Calculations on IrCo2B (Cmcm, #63) with r²SCAN yield a density of 12.97 g/cc, a formation energy ΔEcp relative to the most competing phases of 26 meV atom⁻¹, a cohesive energy (E_coh) of 5.82 eV atom⁻¹ and a density of states at the Fermi level of 0.63 per eV per atom. With r²SCAN, we obtain for IrPdW6 (Pm-3, #200) a density of 18.59 g/cc, a mean nearest-neighbour distance of 2.560 Å, a unit-cell parameter a of 5.002 Å, a mean separation ⟨d⟩ between iridium and its 12 closest neighbors of 2.792 Å and a mean separation ⟨d⟩ between palladium and its 12 closest neighbors of 2.801 Å. With a learned potential, we obtain for amorphous Ge18Si13Ga9Se60 a density of 4.050 g/cc, an atomic number density ρ0 of 34.653 atoms/nm³ and a MCN of 2.883. With r2SCAN+rVV10, we obtain for SnTi2O6 (P4_2/mnm, #136) a density of 5.26 g/cc, a formation energy ΔEcp relative to the most competing phases of 35 meV atom⁻¹ and a cohesive energy (E_coh) of 6.25 eV atom⁻¹. Calculations on BaLaFeMoO6 (P-42c) with r2SCAN+U yield a density of 6.73 g/cc. With r²SCAN, we obtain for Sc16H (P-3m1, #164) (spin polarization neglected) a density of 3.01 g/cc, a cohesive energy (E_coh) of 3.95 eV atom⁻¹ and a density of states at the Fermi level of 1.898 per eV per atom. Calculations on amorphous Hf0.48La0.29Al0.23O1.74 with r2SCAN+rVV10 (remark: a learned potential made the glass) yield a density of 7.232 g/cc, a Young's modulus of 119.778 GPa, an average cation coordination number of 6.106, an avg. bond length of 2.188 Å and a formation energy of -3.647 eV atom⁻¹. Calculations on ordered Ga0.5Al0.5As (Pmm2, #25) with r²SCAN yield a density of 4.485 g/cc, a mean nearest-neighbour distance of 2.454 Å, a unit-cell parameter a of 4.014 Å, a b of 12.04 Å, a unit-cell parameter c of 5.665 Å and an As-site bond length averaged over the 4 nearest neighbours of 2.456 Å. Calculations on InBi6Ag5Cs12Br36 (C2/m, #12) with HSEsol yield a density of 4.94 g/cc and a formation energy ΔEcp relative to the most competing phases of 16 meV atom⁻¹. With r2SCAN+rVV10, we obtain for amorphous In0.64W0.2Ga0.09Sn0.07O1.83 (remark: a learned potential made the glass) a density of 6.780 g/cc, a Young's modulus of 90.571 GPa, an average cation coordination number of 5.509, an avg. bond length of 2.072 Å and a formation energy of -1.932 eV atom⁻¹. With r2SCAN+rVV10, we obtain for amorphous Sb15Se54S31 (remark: a learned potential made the glass) a density of 4.03 g/cc. Calculations on amorphous silicon barium oxynitride (Si0.72Ba0.28O0.86N0.573) with r2SCAN+rVV10 (remark: a learned potential made the glass) yield a density of 3.72 g/cc. Calculations on Tl2Ti (P-3m1, #164) with optB86b-vdW yield a density of 10.95 g/cc and a density of states at the Fermi level of 1.164 per eV per atom. Calculations on PdCo9 (Amm2, #38) with r²SCAN yield a density of 9.48 g/cc, a formation energy ΔEcp relative to the most competing phases of 50 meV atom⁻¹, a cohesive energy (E_coh) of 4.62 eV atom⁻¹ and a density of states at the Fermi level of 0.78 per eV per atom. With r²SCAN, we obtain for Lu2Pb2O5 (P-4m2, #115) a density of 8.96 g/cc, a formation energy ΔEcp relative to the most competing phases of 177 meV atom⁻¹ and a cohesive energy (E_coh) of 5.69 eV atom⁻¹. With r2SCAN+D4, we obtain for AlGeSe3 (R-3) a density of 4.80 g/cc and a formation energy ΔEcp relative to the most competing phases of 6 meV atom⁻¹.